First-principles data

[r2SCAN+rVV10 shifted to the HSE06 gap] Tl3NdAc2Te6 (C2/m) (remark: 4f levels left out): calculated absorption threshold measured from the band-gap energy = 0.93 eV, direct-transition absorption onset at α = 10 × 10⁴ cm⁻¹ = 2.90 eV, α_dir(589 nm) = 0.00 per μm, η_max of an ideal 0.5 μm thick solar cell (direct transitions only) = 8.2 %
[r2SCAN+rVV10 shifted to the HSE06 gap] BaCa2PuCl8 (P2/m): calculated absorption threshold measured from the band-gap energy = 0.06 eV, α_dir(589 nm) = 4.0 per μm, η_max of an ideal 0.5 μm thick solar cell (direct transitions only) = 27.9 %
[r2SCAN+rVV10 shifted to the HSE06 gap] Rb2CuIrCl6 (P-3m1): calculated absorption threshold measured from the band-gap energy = 0.17 eV, direct-transition absorption onset at α = 10 × 10⁴ cm⁻¹ = 2.91 eV, α_dir(589 nm) = 0.00 per μm, η_max of an ideal 0.5 μm thick solar cell (direct transitions only) = 8.0 %
[r2SCAN+rVV10 shifted to the HSE06 gap] Mg2HgSe3 (Cc): calculated absorption threshold measured from the band-gap energy = 0.05 eV, direct-transition absorption onset at α = 10 × 10⁴ cm⁻¹ = 3.08 eV, α_dir(589 nm) = 0.00 per μm, η_max of an ideal 0.5 μm thick solar cell (direct transitions only) = 17.2 %
[r2SCAN+rVV10 shifted to the HSE06 gap] C7H7N3O2S (P-1): calculated absorption threshold measured from the band-gap energy = 0.09 eV, direct-transition absorption onset at α = 10 × 10⁴ cm⁻¹ = 2.85 eV, α_dir(589 nm) = 0.00 per μm, η_max of an ideal 0.5 μm thick solar cell (direct transitions only) = 8.9 %
[r2SCAN+rVV10 shifted to the HSE06 gap] P-copper tungsten sulfide: calculated absorption threshold measured from the band-gap energy = 0.58 eV, direct-transition absorption onset at α = 10 × 10⁴ cm⁻¹ = 3.08 eV, α_dir(589 nm) = 0.00 per μm, η_max of an ideal 0.5 μm thick solar cell (direct transitions only) = 6.3 %
[r2SCAN+U+rVV10 shifted to the HSE06 gap] Cs2WBr4F2 (I4/mmm): calculated absorption threshold measured from the band-gap energy = 1.93 eV, direct-transition absorption onset at α = 10 × 10⁴ cm⁻¹ = 3.88 eV, α_dir(589 nm) = 0.059 per μm, η_max of an ideal 0.5 μm thick solar cell (direct transitions only) = 1.0 %
[r2SCAN+rVV10 shifted to the HSE06 gap] ZnIn2Po4 (I-4): calculated absorption threshold measured from the band-gap energy = 0.11 eV, direct-transition absorption onset at α = 10 × 10⁴ cm⁻¹ = 1.90 eV, α_dir(589 nm) = 32 per μm, η_max of an ideal 0.5 μm thick solar cell (direct transitions only) = 17.8 %
[r2SCAN+U shifted to the HSE06 gap] LaNiPuO6 (P-31c): calculated absorption threshold measured from the band-gap energy = 0.07 eV, direct-transition absorption onset at α = 10 × 10⁴ cm⁻¹ = 2.90 eV, α_dir(589 nm) = 0.00 per μm, η_max of an ideal 0.5 μm thick solar cell (direct transitions only) = 7.4 %
[r2SCAN+U shifted to the HSE06 gap] InWO4 (P21/c): calculated absorption threshold measured from the band-gap energy = 0.51 eV, direct-transition absorption onset at α = 10 × 10⁴ cm⁻¹ = 1.25 eV, α_dir(589 nm) = 1.8 per μm, η_max of an ideal 0.5 μm thick solar cell (direct transitions only) = 14.6 %
[r2SCAN+rVV10 shifted to the HSE06 gap] CsKTiS3 (C2/c): calculated absorption threshold measured from the band-gap energy = 0.00 eV, direct-transition absorption onset at α = 10 × 10⁴ cm⁻¹ = 2.91 eV, α_dir(589 nm) = 0.00 per μm, η_max of an ideal 0.5 μm thick solar cell (direct transitions only) = 15.0 %
[r2SCAN+rVV10 shifted to the HSE06 gap] HoPaS4 (P2/m) (remark: 4f levels left out): calculated absorption threshold measured from the band-gap energy = 0.32 eV, direct-transition absorption onset at α = 10 × 10⁴ cm⁻¹ = 3.02 eV, α_dir(589 nm) = 0.00 per μm, η_max of an ideal 0.5 μm thick solar cell (direct transitions only) = 7.8 %